monoclinic HfO2 (space group P21/c), La on Hf's site next to Sc on Hf's site / PBE0 / E_bind for (La_Hf-Sc_Hf)[2-] from La_Hf[-] + Sc_Hf[-] (positive if bound) -0.11 eV